Computed values

- Ag3Zn [C2/m]: r²SCAN mean interband ε2 from 800 to 2500 nm 23